Simulation summary

When a nitrogen-for-selenium substitution (N_Se) in CoPSe (space group Pbca) is calculated with r2SCAN with HSE06 band edges (remark: further charges may be stable), the number of unpaired spins in charge state 0 is 1 and the number of unpaired spins in charge state -1 is 0.00. We ran r2SCAN with HSE06 band edges on a palladium monovacancy (V_Pd) in Ba2CaO6Pd3 (space group Fmmm) (site 16n at 0.16 0 0.15) (remark: further charges may be stable) and found that its number of unpaired spins in charge state -1 is 1 and its number of unpaired spins in charge state -2 is 0.00.